Calculated properties

crystal & space group & method & correlation contribution to E$_{coh}$ [eV/atom] \\
\hline
BaMg$_2$(PO$_4$)$_2$ & P$\bar{3}$ & derived from AFQMC on cohesion (with the RPA's size correction) & 1.82 \\